DFT results

At the r²SCAN level, monoclinic Nb2NiMg2O8 (C2/c, no. 15) (remark: the magnetic order is undecided) shows a net moment of 0.15 μB/atom.

At the r²SCAN level, orthorhombic PdCaP2O7 (Imma, no. 74) (300 K) shows a frequency below which heat is carried (50%) of 65 cm-1 and a frequency below which heat is carried (90%) of 202 cm-1.

According to r²SCAN with spin–orbit coupling, tetragonal In2CuPS2 (I-4m2, no. 119) (remark: The undoped crystal's own electrons and holes change the coefficient by 10 μV/K or more up to 10¹⁸ per cm³ at 300 K, up to 10¹⁹ at 600 K and up to 10²⁰ at 900 K, and the second set's often at heavier doping and lower temperature too. Those values, of which some even have their sign reversed, hang on the gap, and on giving electrons and holes the same relaxation time. r2SCAN usually makes a gap too narrow. HSE06 gives these bands a gap of 0.97 eV) has a undoped Seebeck coefficient (300 K) of -285 μV/K, a undoped Seebeck coefficient (600 K) of -150 μV/K and a undoped Seebeck coefficient (900 K) of -114 μV/K.

At the PBEsol level, monoclinic Bi2Pb2Pd5CoSe4 (C2, no. 5) shows a density of 9.86 g/cm³, an energy above competing phases of 40 meV/atom and a states at Fermi level of 0.44 per eV per atom.